DFT results

With r²SCAN, we obtain for KNpO₃ (Pm3̄m) a unit cell volume (5 atoms) of 78.30 Å³.
Calculations on MnRu₂Al (I4/mmm) with PET-OMat-S (machine-learned potential) yield a unit cell volume of 105.9 Å³ and a number of formula units Z of 2.
Calculations on Au₄InBi (R3) with PET-OMAD-S (machine-learned potential) yield a unit cell volume (hexagonal axes) of 361.7 Å³ and a number of formula units Z of 3.
With PET-OMat-S (machine-learned potential), we obtain for NiSi (Pmmn) a unit cell volume of 46.26 Å³ and a number of atoms in the cell of 4.
With r2SCAN+rVV10, we obtain for TiNi₂Al (Fm3̄m) a unit cell volume of 198.4 Å³ and a number of formula units Z of 4.
Calculations on cotunnite-type ZrO2 (Pnma) with MACE-MPA-0 (machine-learned potential) yield a unit cell volume (12 atoms) of 127.0 Å³.
With LDA, we obtain for YGe3 (Pm-3m) a unit cell volume (Z = 1) of 74.82 Å³ and a volume per atom of 18.70 Å³.
Calculations on Sc₄RuCu₃ (P4/mmm) with r²SCAN yield a unit cell volume of 134.6 Å³, a number of atoms in the cell of 8 and a volume per atom of 16.82 Å³.
Calculations on ThPtGa (P-62m) with r²SCAN yield a unit cell volume of 191.2 Å³, a number of atoms in the cell of 9 and a volume per atom of 21.25 Å³.
Calculations on Ga4Al3N4Sb3 (Cm) with r²SCAN yield a unit cell volume (Z = 2) of 466.9 Å³.
Calculations on TaMn₃S₈ (R3̄m) with r2SCAN+rVV10 yield a unit cell volume (hexagonal axes) of 692.2 Å³ and a number of formula units Z of 3.
With r2SCAN+rVV10, we obtain for WPd₂Se₆ (C2/m) a unit cell volume (18 atoms) of 376.0 Å³ and a volume per atom of 20.89 Å³.
Calculations on RbMo2O2F9 (P2/c) with r2SCAN+rVV10 yield a unit cell volume (28 atoms) of 401.8 Å³.
Calculations on NiCu₂ (P3̄m1) with MEAM (force field) yield a unit cell volume (3 atoms) of 34.46 Å³.
Calculations on MgZrIrAl (F4̄3m) with HSE yield a unit cell volume (Z = 4) of 262.6 Å³.
With r²SCAN, we obtain for Au a unit cell volume (4 atoms) of 70.16 Å³.